magnesium zinc oxide (MgZnO2) in R-3m
functional: GGA-PBEsol
elastic constant C33: 318.5 GPa
elastic constant C44: 69.12 GPa
Poisson's ratio (Hill average): 0.289
longitudinal speed of sound in a polycrystal: 7.339 km/s
transverse speed of sound in a polycrystal: 3.995 km/s
elastic Debye temperature: 625.8 K

Au2CuIn intermetallic in P-6m2
functional: GGA-PBEsol
elastic constant C33: 155.7 GPa
elastic constant C44: 26.03 GPa
Drude plasma energy (mean over directions): 6.622 eV
Drude plasma energy (in the basal plane): 6.423 eV
Drude plasma energy (along c): 7.003 eV
resistivity times mean free path, ρλ (mean over directions): 12.76 10⁻¹⁶ Ω m²